Calculated properties

ScAg₄ [I4/m] was studied in r2SCAN, where its conventional cell volume equals 177.5 Å³ and its number of atoms in the cell equals 10.